{"compound": "MnFeSi2", "space_group": "P4/mmm", "system": "neutral manganese-on-iron antisite defect (Mn_{Fe}), supercell size: 32 atoms", "method": "r²SCAN+rVV10", "remark": "doubtful: the cells may be in different spin or electronic states, so their differences needn't come from the stated change", "density of states N(E) averaged over approximately EF ± 0.4 eV [states/eV per atom]": 0.496}
{"compound": "RuRhAl12", "space_group": "Amm2", "system": "neutral rhodium monovacancy (V_{Rh}), supercell size: 56 atoms", "method": "HSE06 hybrid DFT", "density of states N(E) averaged over approximately EF ± 0.4 eV [states/eV per atom]": 0.275}
{"compound": "Ca2Pt3PdGe4", "space_group": "P-4m2", "system": "neutral calcium monovacancy (V_{Ca}), supercell size: 30 atoms", "method": "HSE03", "density of states N(E) averaged over approximately EF ± 0.4 eV [states/eV per atom]": 0.414}
{"compound": "NbMoSiC3", "space_group": "P3m1", "system": "ordering with P3m1 symmetry, 36% of pairs unlike", "method": "DFT (PBEsol)", "remark": "doubtful: a label or description may not fit the structure that was computed", "density of states N(E) averaged over approximately EF ± 0.4 eV [states/eV per atom]": 0.482, "total energy with respect to the P3m1 configuration with 14% unlike-atom pairs [meV atom⁻¹]": 4.657}
{"compound": "Ru4Zn2SnGe", "space_group": "P4/mmm", "system": "neutral zinc monovacancy (V_{Zn}) (14-fold site), supercell size: 32 atoms", "method": "DFT (PBEsol)", "density of states N(E) averaged over approximately EF ± 0.4 eV [states/eV per atom]": 1.002}
{"compound": "FePtPd2", "space_group": "P3m1", "system": "spins parallel", "method": "MS-B86bl", "density of states N(E) averaged over approximately EF ± 0.4 eV [states/eV per atom]": 0.911, "spin polarization ratio near the Fermi energy [%]": -15.44, "largest atomic spin magnetic moment [μ_B]": 3.116}
{"compound": "TiTaAl4", "space_group": "I-4m2", "method": "HISS", "density of states N(E) averaged over approximately EF ± 0.4 eV [states/eV per atom]": 0.360}
{"compound": "FePt2Ni", "space_group": "P4/mmm", "system": "substitutional tin impurity at the nickel site (Sn_{Ni}), on 1 of 8 sublattice sites", "method": "MS1", "density of states N(E) averaged over approximately EF ± 0.4 eV [states/eV per atom]": 0.684, "spin polarization ratio near the Fermi energy [%]": -58.52, "largest atomic spin magnetic moment [μ_B]": 3.381}
{"compound": "Pt8PdAl2", "space_group": "C2/m", "method": "r²SCAN+SOC", "density of states N(E) averaged over approximately EF ± 0.4 eV [states/eV per atom]": 0.670}
{"compound": "KV2S2O", "space_group": "P4/mmm", "system": "+1.6% isotropic strain within the (001) plane", "method": "HSE06 hybrid DFT", "density of states N(E) averaged over approximately EF ± 0.4 eV [states/eV per atom]": 0.157, "largest atomic spin magnetic moment [μ_B]": 1.879, "E_strain [meV atom⁻¹]": 7.115, "average in-plane normal stress (+ tensile, − compressive) [GPa]": 3.765}
{"compound": "Ti3C2Si", "space_group": "P63/mmc", "system": "pressure: 3 GPa", "method": "HSE06 hybrid DFT", "density of states N(E) averaged over approximately EF ± 0.4 eV [states/eV per atom]": 0.248}
{"compound": "PtAu7", "space_group": "Fm-3m", "system": "neutral gold-on-platinum antisite defect (Au_{Pt}), supercell size: 32 atoms", "method": "HSE06 hybrid DFT", "density of states N(E) averaged over approximately EF ± 0.4 eV [states/eV per atom]": 0.215}
{"compound": "Ta2VNi6Zn3", "space_group": "Cmmm", "method": "r2SCAN meta-GGA", "density of states N(E) averaged over approximately EF ± 0.4 eV [states/eV per atom]": 0.587, "excess enthalpy over a mechanical mixture of P4/mmm VNi2Zn and P4/mmm TaNi2Zn [meV atom⁻¹]": -7.799}
{"compound": "SrNbIr2Al", "space_group": "I-4m2", "method": "r2SCAN meta-GGA", "density of states N(E) averaged over approximately EF ± 0.4 eV [states/eV per atom]": 0.774}
{"compound": "ZrNi3Ge2Si2", "space_group": "Pm", "system": "neutral silicon-on-germanium antisite defect (Si_{Ge}) (6-fold site), supercell size: 32 atoms", "method": "DFT (PBEsol)", "density of states N(E) averaged over approximately EF ± 0.4 eV [states/eV per atom]": 0.433}
{"compound": "LaCo2SiP", "space_group": "I4mm", "system": "neutral oxygen interstitial (O_{i}), supercell size: 25 atoms", "method": "r2SCAN meta-GGA", "density of states N(E) averaged over approximately EF ± 0.4 eV [states/eV per atom]": 0.492, "spin polarization ratio near the Fermi energy [%]": 12.22, "total magnetic moment per cell [μ_B]": 7.647, "largest atomic spin magnetic moment [μ_B]": 1.176}
{"compound": "Hf4C2SiGe", "space_group": "P-6m2", "system": "neutral Si vacancy, 32-atom cell", "method": "HSE12", "density of states N(E) averaged over approximately EF ± 0.4 eV [states/eV per atom]": 0.291}
{"compound": "LaCrOSe2", "space_group": "C2/m", "system": "substitutional cobalt impurity at the chromium site (Co_{Cr}) (12-fold site), on 1 of 6 sublattice sites", "method": "r2SCAN meta-GGA", "density of states N(E) averaged over approximately EF ± 0.4 eV [states/eV per atom]": 0.092, "spin polarization ratio near the Fermi energy [%]": 50.18, "total magnetic moment per cell [μ_B]": 15.46, "largest atomic spin magnetic moment [μ_B]": 3.093}
{"compound": "ScZrP2", "space_group": "C2/m", "method": "DFT-LDA", "density of states N(E) averaged over approximately EF ± 0.4 eV [states/eV per atom]": 0.379}
{"compound": "Rh2NiAl3", "space_group": "P2/m", "method": "HSE06 hybrid DFT", "remark": "doubtful: the cells may differ in a second way, such as a distortion that only some of them made, so their differences needn't come from the stated change", "density of states N(E) averaged over approximately EF ± 0.4 eV [states/eV per atom]": 0.220}
{"compound": "SrNiAl2", "space_group": "Cmcm", "system": "substitutional silicon impurity at the aluminum site (Si_{Al}), on 1 of 16 sublattice sites", "method": "r²SCAN+rVV10", "density of states N(E) averaged over approximately EF ± 0.4 eV [states/eV per atom]": 0.473}
{"compound": "Ti2MoBi", "space_group": "P4/mmm", "system": "neutral bismuth monovacancy (V_{Bi}), supercell size: 32 atoms", "method": "TM", "density of states N(E) averaged over approximately EF ± 0.4 eV [states/eV per atom]": 0.718}
{"compound": "Zr4NiPd3Sb4", "space_group": "Fmm2", "method": "optB88-vdW", "density of states N(E) averaged over approximately EF ± 0.4 eV [states/eV per atom]": 0.773}
{"compound": "MgSnIn4Se8", "space_group": "R3m", "system": "neutral tin-on-selenium antisite defect (Sn_{Se}) (next to 3 In and 1 Mg), supercell size: 28 atoms", "method": "optPBE-vdW", "density of states N(E) averaged over approximately EF ± 0.4 eV [states/eV per atom]": 0.286}